Simulation summary

According to r2SCAN meta-GGA, Au2Ag3Pd3 (space group Immm, No. 71) has a convex hull distance ΔE_hull of 16 meV per atom, a cohesive energy of 3.57 eV/atom, a DOS at the Fermi level of 0.27 per eV per atom, an unrenormalised electronic heat capacity coefficient of 5.04 mJ/(mol K²), a volumetric mass density of 13.15 g cm⁻³ and a formation energy per atom including spin-orbit coupling of -0.099 eV/atom.
According to r2SCAN meta-GGA, Ni2Sr5 (space group C2/c, No. 15) has a convex hull distance ΔE_hull of 115 meV per atom, a cohesive energy of 2.52 eV/atom, a DOS at the Fermi level of 0.60 per eV per atom, an unrenormalised electronic heat capacity coefficient of 9.94 mJ/(mol K²) and a volumetric mass density of 3.68 g cm⁻³.
At the r2SCAN meta-GGA level, ZnRu6Hf5 (space group Immm, No. 71) shows a convex hull distance ΔE_hull of 5 meV per atom, a cohesive energy of 6.66 eV/atom, a DOS at the Fermi level of 0.39 per eV per atom, an unrenormalised electronic heat capacity coefficient of 11.2 mJ/(mol K²), a volumetric mass density of 13.32 g cm⁻³ and a formation energy per atom including spin-orbit coupling of -0.742 eV/atom.
According to r2SCAN meta-GGA, Ga5Zn2Sr5 (space group C2/m, No. 12) has a convex hull distance ΔE_hull of 112 meV per atom, a cohesive energy of 2.53 eV/atom, a DOS at the Fermi level of 0.62 per eV per atom, an unrenormalised electronic heat capacity coefficient of 17.4 mJ/(mol K²) and a volumetric mass density of 4.50 g cm⁻³.
According to r2SCAN+rVV10, Ba11P10 (space group I4/mmm, No. 139) has a convex hull distance ΔE_hull of 62 meV per atom, a cohesive energy of 4.06 eV/atom, a DOS at the Fermi level of 0.35 per eV per atom, an unrenormalised electronic heat capacity coefficient of 17.6 mJ/(mol K²) and a volumetric mass density of 4.67 g cm⁻³.
According to r2SCAN meta-GGA, EuCe2RaO6 (space group Pmc21, No. 26) has a convex hull distance ΔE_hull of 47 meV per atom, a cohesive energy of 6.26 eV/atom, a DOS at the Fermi level of 1.09 per eV per atom, an unrenormalised electronic heat capacity coefficient of 25.7 mJ/(mol K²), a volumetric mass density of 7.51 g cm⁻³ and a formation energy per atom including spin-orbit coupling of -3.401 eV/atom.
At the r2SCAN meta-GGA level, Ga8Au3Ca3 (space group C2/m, No. 12) shows a convex hull distance ΔE_hull of 44 meV per atom, a cohesive energy of 3.34 eV/atom, a DOS at the Fermi level of 0.27 per eV per atom, an unrenormalised electronic heat capacity coefficient of 8.8 mJ/(mol K²), a volumetric mass density of 7.79 g cm⁻³ and a formation energy per atom including spin-orbit coupling of -0.552 eV/atom.
At the r2SCAN meta-GGA level, Ga3PtSc3Ge2 (space group P-62m, No. 189) shows a convex hull distance ΔE_hull of 0.0 meV per atom, a cohesive energy of 4.62 eV/atom, a DOS at the Fermi level of 0.51 per eV per atom, an unrenormalised electronic heat capacity coefficient of 10.80 mJ/(mol K²), a volumetric mass density of 7.24 g cm⁻³ and a formation energy per atom including spin-orbit coupling of -0.834 eV/atom.
At the r2SCAN meta-GGA level, RhSrGeH (space group P4/nmm, No. 129) shows a convex hull distance ΔE_hull of 4 meV per atom, a cohesive energy of 4.14 eV/atom, a DOS at the Fermi level of 0.19 per eV per atom, an unrenormalised electronic heat capacity coefficient of 1.80 mJ/(mol K²) and a volumetric mass density of 5.98 g cm⁻³.
According to r2SCAN meta-GGA, Ga4RhBa (space group Pmma, No. 51) has a convex hull distance ΔE_hull of 56 meV per atom, a cohesive energy of 3.69 eV/atom, a DOS at the Fermi level of 0.35 per eV per atom, an unrenormalised electronic heat capacity coefficient of 4.92 mJ/(mol K²) and a volumetric mass density of 6.79 g cm⁻³.
At the r2SCAN+rVV10 level, AgSBr3 (space group P-1, No. 2) shows a convex hull distance ΔE_hull of 48 meV per atom, a cohesive energy of 2.30 eV/atom, a DOS at the Fermi level of 0.28 per eV per atom, an unrenormalised electronic heat capacity coefficient of 3.30 mJ/(mol K²) and a volumetric mass density of 4.58 g cm⁻³.
At the r2SCAN meta-GGA level, Zr2NpPaN4 (space group P2/m, No. 10) shows a convex hull distance ΔE_hull of 0.0 meV per atom, a cohesive energy of 7.00 eV/atom, a DOS at the Fermi level of 0.43 per eV per atom, an unrenormalised electronic heat capacity coefficient of 8.00 mJ/(mol K²), a volumetric mass density of 10.89 g cm⁻³ and a formation energy per atom including spin-orbit coupling of -1.836 eV/atom.
According to r2SCAN meta-GGA, Pb2NaCs3F9 (space group P-3m1, No. 164) has a convex hull distance ΔE_hull of 27 meV per atom, a cohesive energy of 3.82 eV/atom, a DOS at the Fermi level of 0.23 per eV per atom, an unrenormalised electronic heat capacity coefficient of 8.2 mJ/(mol K²), a volumetric mass density of 5.57 g cm⁻³ and a formation energy per atom including spin-orbit coupling of -2.663 eV/atom.
At the r2SCAN+rVV10 level, NbHg2F6 (space group P-31m, No. 162) shows a convex hull distance ΔE_hull of 25 meV per atom, a cohesive energy of 4.08 eV/atom, a DOS at the Fermi level of 0.06 per eV per atom, an unrenormalised electronic heat capacity coefficient of 1.35 mJ/(mol K²), a volumetric mass density of 6.96 g cm⁻³ and a formation energy per atom including spin-orbit coupling of -2.556 eV/atom.
According to r2SCAN meta-GGA, Zn6PdCa2 (space group P-3m1, No. 164) has a convex hull distance ΔE_hull of 41 meV per atom, a cohesive energy of 2.25 eV/atom, a DOS at the Fermi level of 0.40 per eV per atom, an unrenormalised electronic heat capacity coefficient of 8.55 mJ/(mol K²) and a volumetric mass density of 5.91 g cm⁻³.
At the r2SCAN meta-GGA level, Ga6AuRu5 (space group Immm, No. 71) shows a convex hull distance ΔE_hull of 0.0 meV per atom, a cohesive energy of 4.66 eV/atom, a DOS at the Fermi level of 0.28 per eV per atom, an unrenormalised electronic heat capacity coefficient of 7.9 mJ/(mol K²), a volumetric mass density of 11.22 g cm⁻³ and a formation energy per atom including spin-orbit coupling of -0.335 eV/atom.
At the r2SCAN meta-GGA level, Ti3RhP2 (space group P-4m2) shows a convex hull distance ΔE_hull of 73 meV per atom, a cohesive energy of 5.52 eV/atom, a DOS at the Fermi level of 0.74 per eV per atom, an unrenormalised electronic heat capacity coefficient of 10.50 mJ/(mol K²) and a volumetric mass density of 5.95 g cm⁻³.
According to r2SCAN meta-GGA, AgPt5P2 (space group Immm, No. 71) has a convex hull distance ΔE_hull of 86 meV per atom, a cohesive energy of 5.06 eV/atom, a DOS at the Fermi level of 0.46 per eV per atom, an unrenormalised electronic heat capacity coefficient of 8.64 mJ/(mol K²), a volumetric mass density of 14.96 g cm⁻³ and a formation energy per atom including spin-orbit coupling of -0.268 eV/atom.
At the r2SCAN meta-GGA level, Zn6PdCo (space group P4/mmm, No. 123) shows a convex hull distance ΔE_hull of 46 meV per atom, a cohesive energy of 2.39 eV/atom, a DOS at the Fermi level of 0.30 per eV per atom, an unrenormalised electronic heat capacity coefficient of 5.60 mJ/(mol K²) and a volumetric mass density of 8.67 g cm⁻³.
At the r2SCAN meta-GGA level, In7Cu4Y3 (space group C2/m, No. 12) shows a convex hull distance ΔE_hull of 68 meV per atom, a cohesive energy of 3.56 eV/atom, a DOS at the Fermi level of 0.31 per eV per atom, an unrenormalised electronic heat capacity coefficient of 10.1 mJ/(mol K²) and a volumetric mass density of 7.47 g cm⁻³.
According to r2SCAN meta-GGA, Y2Cu4Ga3Si (space group P-4m2) has a convex hull distance ΔE_hull of 44 meV per atom, a cohesive energy of 4.18 eV/atom, a DOS at the Fermi level of 0.40 per eV per atom, an unrenormalised electronic heat capacity coefficient of 9.5 mJ/(mol K²) and a volumetric mass density of 6.74 g cm⁻³.
At the r2SCAN meta-GGA level, SnAg5 (space group C2, No. 5) shows a convex hull distance ΔE_hull of 15 meV per atom, a cohesive energy of 2.92 eV/atom, a DOS at the Fermi level of 0.29 per eV per atom, an unrenormalised electronic heat capacity coefficient of 4.08 mJ/(mol K²), a volumetric mass density of 9.98 g cm⁻³ and a formation energy per atom including spin-orbit coupling of 0.017 eV/atom.
According to r2SCAN+rVV10, Ga2Th2Te (space group R-3m, No. 166) has a convex hull distance ΔE_hull of 0.0 meV per atom, a cohesive energy of 5.22 eV/atom, a DOS at the Fermi level of 0.44 per eV per atom, an unrenormalised electronic heat capacity coefficient of 5.20 mJ/(mol K²), a volumetric mass density of 9.39 g cm⁻³ and a formation energy per atom including spin-orbit coupling of -0.967 eV/atom.
At the r2SCAN+rVV10 level, Pt3Bi4 (space group C2/m) shows a convex hull distance ΔE_hull of 25 meV per atom, a cohesive energy of 4.33 eV/atom, a DOS at the Fermi level of 0.46 per eV per atom, an unrenormalised electronic heat capacity coefficient of 7.56 mJ/(mol K²), a volumetric mass density of 13.74 g cm⁻³ and a formation energy per atom including spin-orbit coupling of -0.143 eV/atom.